Within DFT-r2SCAN, La2RhCu3As4 in P-4m2 is found to have a CIELAB lightness of 76, a CIELAB a* of -1, a color parameter b* of 4 and a chroma in the CIE L*a*b* colour space of 4.
Within DFT-r2SCAN, YHf₅ in P6̄2m is found to have a CIELAB lightness of 79, a CIELAB a* of 1, a color parameter b* of -1 and a chroma in the CIE L*a*b* colour space of 2.